Calculated properties

With r2SCAN, we obtain for Pt4NiCo in P3m1 a volume of the conventional unit cell of 84.54 Å³ and a number of formula units Z of 1.